{"formula": "Nb3MnRu4", "sg": "Pmmm", "xc": "r2SCAN", "net magnetic moment μ [μB per atom]": 0.02}